Formula, Space group, Method, Result
ZnBN, R-3m, r²SCAN+rVV10, unit cell volume (hexagonal axes) 415.1 Å³; number of formula units Z 12
GaAlB2As4, Amm2, HISS+SOC, unit cell volume 283.5 Å³; number of atoms in the cell 16; volume per atom 17.72 Å³
CoIn₄, I4/mmm, MACE-MPA-0 (machine-learned potential), unit cell volume (10 atoms) 235.3 Å³
ordered KAl₀.₅Ga₀.₅S₂, C2, DFT (PBEsol), unit cell volume (16 atoms) 479.0 Å³
Hf₂PtAl, Pmmm, DFT (PBEsol), unit cell volume (4 atoms) 70.89 Å³
MgZn₂O₃, P3m1, MACE-MPA-0+D3(BJ) (machine-learned potential), unit cell volume (Z = 2) 144.6 Å³
NdSb₃Se₆, P2₁/m, r²SCAN+rVV10, unit cell volume (Z = 2) 567.6 Å³
Ca₂ScSe₃, C2/m, r²SCAN-L, unit cell volume 283.4 Å³; number of atoms in the cell 12
ZrAs2, Pnma, r²SCAN+rVV10, unit cell volume 228.2 Å³; number of formula units Z 4
MnCoPd₃Ni₃, P-4m2, SevenNet-l3i5 (machine-learned potential), unit cell volume 103.5 Å³; number of atoms in the cell 8
YMg5Ir, Cmcm, DFT (r2SCAN), unit cell volume (Z = 4) 608.7 Å³
CdIn₂SnO₆, R-3, TM, "unit cell volume (hexagonal axes, Z = 3) 406.8 Å³; volume per atom 13.56 Å³"